compound & space group & method & result \\
\hline
NaGa4N4H & P3m1 & HSE & unit-cell volume (Z = 2) 232.4 Å³ \\
Cd$_{3}$HgS$_{2}$Te$_{2}$ & No. 156 & Stillinger-Weber (force field) & unit-cell volume 232.5 Å³; number of formula units Z 1 \\
SnSi$_{6}$C & No. 8 & r²SCAN+SOC & unit-cell volume 296.6 Å³; number of formula units Z 2 \\
monoclinic HfO$_{2}$ & No. 14 & GGA-PBEsol & unit-cell volume (12 atoms) 135.4 Å³ \\
In$_{4}$N$_{3}$Sb & No. 25 & PET-OMAD-S (machine-learned potential) & unit-cell volume (8 atoms) 151.0 Å³ \\
AgAl$_{5}$ & No. 47 & GGA-PBEsol & unit-cell volume (6 atoms) 97.69 Å³; volume per atom 16.28 Å³ \\
CaFeF$_{6}$ & No. 9 & r²SCAN+U & unit-cell volume 441.3 Å³; number of atoms in the cell 32 \\
cubic ScPb$_{2}$TaO$_{6}$ & No. 225 & r²SCAN & unit-cell volume 540.5 Å³; number of atoms in the cell 40 \\